Simulation summary

BaReH9 (space group P63/mmc); DFT-r2SCAN; electron Frohlich coupling 5.75; hole Frohlich coupling 4.68; hole polaron binding 125 meV; hole polaron mass 4.4 m_e; mean longitudinal polar phonon 25 meV
orthorhombic O7 Sb1 Sc1 Y2 (space group Imma, orthorhombic); DFT-r2SCAN; electron Frohlich coupling 2.23; electron polaron binding 151 meV; electron polaron mass 0.88 m_e; hole Frohlich coupling 3.47; hole polaron binding 239 meV; hole polaron mass 3.2 m_e
monoclinic F10 Sr1 Te2 (space group C2/c, monoclinic); r²SCAN+rVV10 and r²SCAN; electron Frohlich coupling 5.97; hole Frohlich coupling 8.93; mean longitudinal polar phonon 40 meV
monoclinic As2Se3 (space group P21/c, monoclinic); r²SCAN+rVV10 and r²SCAN; electron Frohlich coupling 0.535; electron polaron binding 12 meV; electron polaron mass 0.79 m_e; hole Frohlich coupling 0.628; hole polaron binding 13 meV; hole polaron mass 0.93 m_e
orthorhombic Cu3 S2 Ta1 Te2 (space group Cmm2, orthorhombic); DFT-r2SCAN; electron Frohlich coupling 0.119; electron polaron binding 4.1 meV; electron polaron mass 1.0 m_e; hole Frohlich coupling 0.082; hole polaron binding 2.8 meV; hole polaron mass 0.50 m_e
tetragonal La4 O7 S3 Si2 (space group I41/amd, tetragonal); DFT-r2SCAN; electron Frohlich coupling 6.67; hole Frohlich coupling 11.1; mean longitudinal polar phonon 44 meV
trigonal As2 Mg2 Sr1 (space group P-3m1, trigonal); r²SCAN+rVV10 and r²SCAN; electron Frohlich coupling 0.913; electron polaron binding 27 meV; electron polaron mass 0.47 m_e; hole Frohlich coupling 0.944; hole polaron binding 28 meV; hole polaron mass 0.74 m_e
monoclinic S2 Se2 Sn3 (space group C2/m, monoclinic); r²SCAN+rVV10 and r²SCAN; electron Frohlich coupling 1.01; electron polaron binding 24 meV; electron polaron mass 0.49 m_e; hole Frohlich coupling 1.47; hole polaron binding 38 meV; hole polaron mass 1.4 m_e
triclinic Se9 Ti2 (space group P-1, triclinic); r²SCAN+rVV10 and r²SCAN; electron Frohlich coupling 1.78; electron polaron binding 27 meV; electron polaron mass 2.0 m_e; hole Frohlich coupling 1.45; hole polaron binding 23 meV; hole polaron mass 1.7 m_e
rhombohedral Ge1 Se1 (space group R3m, rhombohedral); DFT-r2SCAN; electron Frohlich coupling 0.292; electron polaron binding 6.7 meV; electron polaron mass 0.25 m_e; hole Frohlich coupling 0.321; hole polaron binding 7.3 meV; hole polaron mass 0.29 m_e
tetragonal N4 Sr1 W1 Zn2 (space group I-42m, tetragonal); DFT-r2SCAN; electron Frohlich coupling 1.17; electron polaron binding 71 meV; electron polaron mass 0.88 m_e; hole Frohlich coupling 1.54; hole polaron binding 91 meV; mean longitudinal polar phonon 59 meV
monoclinic O8 Pd3 Sr2 (space group C2/m, monoclinic); DFT-r2SCAN; electron Frohlich coupling 1.91; electron polaron binding 99 meV; electron polaron mass 3.2 m_e; hole Frohlich coupling 2.58; hole polaron binding 137 meV; hole polaron mass 7.9 m_e
hexagonal Cs2 Ge3 O9 Ti1 (space group P63/m, hexagonal); DFT-r2SCAN; electron Frohlich coupling 4.40; electron polaron binding 293 meV; mean longitudinal polar phonon 63 meV